Within r2SCAN, K2MnGeF6 (R-3) is found to have a unit cell volume (hexagonal axes) of 464.8 Å³ and a number of atoms in the cell of 30.

SnGaInSrO6 (R3, no. 146) was studied in r2SCAN, where its unit cell volume (hexagonal axes) equals 377.8 Å³ and its number of formula units Z equals 3.

Within PBE, LiBaVS4 (Ama2) is found to have a unit cell volume of 729.4 Å³ and a number of atoms in the cell of 28.

rocksalt CdTe (Fm-3m, no. 225) was studied in r2SCAN, where its unit cell volume (8 atoms) equals 225.3 Å³.

In5IrLa (P4/mmm, no. 123) was studied in r2SCAN, where its unit cell volume (7 atoms) equals 169.5 Å³.

Within LDA, ZnIn2Te4 (I-4) is found to have a unit cell volume of 450.6 Å³, a number of atoms in the cell of 14 and a volume per atom of 32.19 Å³.

Within r2SCAN+rVV10, graphite (C) (P6_3/mmc, no. 194) is found to have a unit cell volume (4 atoms) of 34.89 Å³.

Within r2SCAN+rVV10, InScSb2 (Pc, no. 7) is found to have a unit cell volume of 2374 Å³ and a number of atoms in the cell of 80.

Pb2Cs2Br3I3 (Pmmm, no. 47) was studied in SevenNet-0 (machine-learned potential), where its unit cell volume equals 478.8 Å³, its number of formula units Z equals 1 and its volume per atom equals 47.88 Å³.

Bi2Ge3Te6 (R-3m, no. 166) was studied in r2SCAN+rVV10, where its unit cell volume (hexagonal axes) equals 995.3 Å³ and its number of formula units Z equals 3.

Within HISS, ordered Ta0.5Nb0.5P2 (P1, no. 1) is found to have a unit cell volume of 93.64 Å³ and a number of atoms in the cell of 6.

CdHe2TiF6 (Fm-3m, no. 225) was studied in HSE06, where its unit cell volume (Z = 4) equals 552.5 Å³.

Within r2SCAN, ZrS2 (Pnma) is found to have a unit cell volume of 217.8 Å³, a number of atoms in the cell of 12 and a volume per atom of 18.15 Å³.

Within r2SCAN+rVV10, Al2Mg2C2S (R-3m, no. 166) is found to have a unit cell volume (hexagonal axes, Z = 3) of 271.1 Å³.

Al5RhZr (P4/mmm, no. 123) was studied in MS2, where its unit cell volume equals 118.0 Å³, its number of atoms in the cell equals 7 and its volume per atom equals 16.86 Å³.

Al5Ga3As6Sb2 (Cm) was studied in PBEsol, where its unit cell volume equals 778.1 Å³ and its number of atoms in the cell equals 32.

NbTi2AlN4 (R3m, no. 160) was studied in PBEsol, where its unit cell volume (hexagonal axes) equals 225.1 Å³ and its number of formula units Z equals 3.

ordered MgTe0.5S0.5 (P4_12_12, no. 92) was studied in PBE, where its unit cell volume equals 469.3 Å³ and its number of atoms in the cell equals 16.

Within rev-vdW-DF2, PtSnNbS6 (P3m1, no. 156) is found to have a unit cell volume of 182.7 Å³ and a number of formula units Z of 1.

BaSi3O4 (P-62c, no. 190) was studied in r2SCAN, where its unit cell volume equals 244.0 Å³, its number of atoms in the cell equals 16 and its volume per atom equals 15.25 Å³.

Within r2SCAN+U, VLiO2 (Cmc2_1, no. 36) is found to have a unit cell volume (16 atoms) of 146.7 Å³.

chalcopyrite CuBSe2 was studied in LDA, where its unit cell volume (Z = 4) equals 257.9 Å³.

Within LDA, Ge2SbBiS5 (P3m1, no. 156) is found to have a unit cell volume of 192.5 Å³ and a number of atoms in the cell of 9.

Cu6AgSi (P-6m2, no. 187) was studied in PBEsol, where its unit cell volume equals 97.01 Å³, its number of atoms in the cell equals 8 and its volume per atom equals 12.13 Å³.